{"compound": "CeLi2K2Se4", "space_group": "No. 12", "method": "r2SCAN+rVV10", "elastic constant (C11) [GPa]": 64.6, "elastic constant (C12) [GPa]": 14.8, "elastic constant (C13) [GPa]": 18.1, "elastic constant (C22) [GPa]": 69.0, "elastic constant (C23) [GPa]": 18.0, "elastic constant (C33) [GPa]": 49.0}